ordered CdTe0.2S0.8 (space group P3m1) by r2SCAN+rVV10 → shortest Cd–S bond length 2.52 Å, shortest Cd–Te bond length 2.74 Å
BaZnO2 (barium zincate) (space group P3_121), Ba self-interstitial by hybrid DFT (HSE06) (remark: further charges may be stable) → (2+/+) charge transition level above the VBM 3.83 eV, (2+/+) charge transition level below the CBM 0.11 eV, (+/0) charge transition level above the VBM 3.91 eV, (+/0) charge transition level below the CBM 0.03 eV
SnNa2Se3 (space group P2_1/c) by derived from HSE06, and from the study of self-trapping (r2SCAN, with the carrier's self-interaction removed), with any spin-orbit correction → theoretical conduction band minimum relative to the small hole polaron level, with any spin-orbit correction to Eg 1.54 eV
Ni2AuCuCo (space group Pmn2_1), 2 + 2 superlattice by hybrid DFT (HSE06) (remark: doubtful: it includes the strain energy of another functional's geometry) → heat of formation 0.0 eV per atom
C16H28Mg3N2O24 (space group P-1) by r2SCAN+rVV10 → Bader volume averaged over N sites 13.2 Å^3, Bader volume averaged over H sites 2.2 Å^3, Bader volume averaged over Mg sites 4.6 Å^3, Bader volume averaged over C sites 8.0 Å^3, Bader volume averaged over O sites 16.8 Å^3
Np2PdLi3S6 (space group C2/m) by DFT (r2SCAN) → E_above_hull 90 meV per atom, cohesive energy 4.44 eV per atom, mass density 5.56 g/cm3
sulvanite Cu3VS4 (space group P-43m), electrons by r2SCAN + spin-orbit coupling (remark: The undoped crystal's own electrons and holes change the coefficient by 10 μV/K or more up to 10¹⁹ per cm³ at 900 K, and the second set's often at heavier doping and lower temperature too. Those values hang on the gap, and on giving electrons and holes the same relaxation time. r2SCAN usually makes a gap too narrow. HSE06 gives these bands a gap of 2.01 eV) → S at carrier concentration 1e+18 cm⁻³ and T = 600 K -773 uV/K, S at carrier concentration 1e+19 cm⁻³ and T = 600 K -574 uV/K, S at carrier concentration 1e+20 cm⁻³ and T = 600 K -377 uV/K, S at carrier concentration 1e+21 cm⁻³ and T = 600 K -188 uV/K
Ba3Te2S (space group P-3m1) by r2SCAN+rVV10 → √⟨u²⟩ per Cartesian component for Ba at 0 K 0.041 Å, √⟨u²⟩ per Cartesian component for Te at 0 K 0.042 Å, √⟨u²⟩ per Cartesian component for S at 0 K 0.059 Å
PtAgMg2Sb2 (space group P-4m2) by r2SCAN-L → volume 22 A^3/atom
Hf2MnCo (space group Fm-3m) by DFT (r2SCAN) → Fermi-level DOS projected onto Hf 5d orbitals (per eV per Hf atom) 0.23, Fermi-level DOS projected onto Mn 3d orbitals (per eV per Mn atom) 0.47, Fermi-level DOS projected onto Co 3d orbitals (per eV per Co atom) 0.17
TaScSi2O8 (space group I-4m2) by DFT (r2SCAN) → cohesion energy calculated with SO coupling 6.84 eV per atom
double perovskite Ba2YSbO6 (space group Fm-3m), Ba vacancy, in the growth that favours it most by r2SCAN with HSE06 band edges (remark: further charges may be stable) → midgap formation energy -0.22 eV
ordered Hf0.5Zr0.5Co2 (space group F-43m) by DFT (r2SCAN) → logarithmic volume derivative of the magnetic moment 1.64, bulk modulus B 175 GPa
tetragonal scheelite lutetium niobate, Zr at the Lu position by r2SCAN with HSE06 band edges (remark: further charges may be stable) → number of unpaired electrons (q = +1) 0.00, number of unpaired electrons (q = 0) 1
2H-molybdenum disulphide, Ta–H defect pair (Ta_Mo–H_i) by hybrid DFT (HSE06) → spin magnetic moment in the 0 charge state 0 μ_B
MnRb2Te2 (space group Ibam) by r2SCAN+rVV10 → spacing between the uppermost valence band and the next one of like spin 0.02 eV
scheelite yttrium niobate, O self-interstitial by r2SCAN with HSE06 band edges → zero-phonon transition energy for electron capture by the q = 0 defect 2.78 eV, relaxation energy E_rel (electron capture, initial charge 0) 2.42 eV
InRh2Te3 (space group P-3m1) by DFT (r2SCAN) → absorptive part ε2 of the interband dielectric function averaged from 800 to 2500 nm 34
Ti2ZnC (space group P63/mmc) by DFT (r2SCAN) → ρλ product along the least favorable axis 43.3 ×10⁻¹⁶ Ω m²
(10-10)-oriented ZnRuLa surface (space group P-62m), 18.0 Å film by r2SCAN+rVV10+SOC → N(E) within ~0.2 eV of EF 0.478 states/eV per atom
Ag2TeO4 (space group C2/m), at 600 K by DFT (r2SCAN) → κL along a 1.7 W/mK, lattice thermal conductivity along the b axis 3.6 W/mK, LTC along the c-axis 1.2 W/mK
Sn2NpLi3S6 (space group C2/m) by DFT (r2SCAN) → magnetic moment 0.0 μ_B/atom
NiNbMo (space group Ima2) by SCAN → N(E) within ~0.2 eV of EF 0.841 states/eV per atom
ordered Cd0.5Zn0.5S (space group P-4m2), -0.8% uniaxial strain along [001] by DFT (r2SCAN) → lattice parameter a 3.970 Å, lattice parameter c 5.664 Å, mass density 4.500 g/cm3, average distance from each atom to its closest neighbor 2.398 Å, minimum first-shell distance around Zn 2.354 Å, longest Zn bond length in the first coordination shell 2.354 Å